Simulation summary

YScZrO5 (P21/c) by r2SCAN => unit cell volume (32 atoms) 395.2 Å³
V₄Mn₃Ru (Pmmm) by r2SCAN => unit cell volume (8 atoms) 96.87 Å³
NbMo₂C₂ (R3̄m) by OFR2 => unit cell volume (hexagonal axes) 178.7 Å³, number of atoms in the cell 15
Y₂Cr₂S₅ (P2/c) by r²SCAN+rVV10 => unit cell volume (18 atoms) 381.1 Å³
PtIr2CoSi4 (Pm) by PBEsol => unit cell volume (Z = 1) 109.5 Å³
Ta₃Ir₄Cu (Pmmm) by SG4 => unit cell volume 119.9 Å³, number of atoms in the cell 8
CdHgS₂ (P3m1) by PBE => unit cell volume 105.9 Å³, number of formula units Z 1, volume per atom 26.48 Å³
Zr6Fe7 (R-3m) by r2SCAN => unit cell volume (hexagonal axes) 639.6 Å³, number of atoms in the cell 39
GaAl₂As₂P (Cm) by SCAN => unit cell volume 264.2 Å³, number of atoms in the cell 12, volume per atom 22.01 Å³
Sc2ZnSn (Fm-3m) by r2SCAN => unit cell volume 326.2 Å³, number of atoms in the cell 16
Mg₄Cu₄Sn₃Sb (P4̄3m) by PBEsol => unit cell volume 232.7 Å³, number of atoms in the cell 12
Hf₃TiPd₂ (P4mm) by MACE-MPA-0 (machine-learned potential) => unit cell volume 112.1 Å³, number of formula units Z 1